r²SCAN+rVV10 gives AlGaZnLi₂S₅ in No. 4 a net magnetic moment μ of 0.00 μB/atom. PBEsol+SOC gives rhombohedral LaFeO3 in R-3c (+2.4% biaxial strain in the (0001) plane) a net magnetic moment μ of 0.77 μB/atom. As measured, unstrained LaFeO3 (orthorhombic perovskite, Pnma) has a saturation moment per atom of 0.0088 μB (single crystal, in a saturating field, weak ferromagnetic moment of canted antiferromagnet, bulk). r²SCAN+U predicts that PuPtPb₂O₆ in No. 12 has a net magnetic moment μ of 0.00 μB/atom. DFT-HSE06 gives CeK₃As₂S₈ in No. 14 a net magnetic moment μ of 0.07 μB/atom. DFT-r2SCAN gives Al₈SiO₁₄ in No. 8 a net magnetic moment μ of 0.00 μB/atom. r²SCAN+rVV10 predicts that CoNi2P in Pnma has a net magnetic moment μ of 0.42 μB/atom. DFT-HSE06 predicts that Ba3Si2As4 in C2/c has a net magnetic moment μ of 0.00 μB/atom. DFT-r2SCAN gives PdCo₅ in No. 164 a net magnetic moment μ of 1.59 μB/atom. DFT-r2SCAN gives Sn₂InNi₃ in No. 191 a net magnetic moment μ of 0.00 μB/atom. DFT-r2SCAN gives PuK₄O₅ in No. 2 a net magnetic moment μ of 0.20 μB/atom. DFT-r2SCAN gives Ti4N3 in Pm-3m a net magnetic moment μ of 0.17 μB/atom. MS2 predicts that L12 Pt₃Cr in No. 221 has a net magnetic moment μ of 0.68 μB/atom. As measured, Pt3Cr (Pm-3m) has a saturation moment per atom of 0.545 μB (Cu3Au type, 0 K, ordered state). r²SCAN+rVV10 gives AlGeTe₃ in No. 148 a net magnetic moment μ of 0.00 μB/atom. DFT-r2SCAN predicts that AuPdZrYBa in No. 59 (remark: the magnetic order is undecided) has a net magnetic moment μ of 0.01 μB/atom. DFT-r2SCAN predicts that Zr₂BC in No. 63 has a net magnetic moment μ of 0.00 μB/atom. DFT-r2SCAN gives GaNi₈Si₁₅ in No. 216 a net magnetic moment μ of 0.00 μB/atom.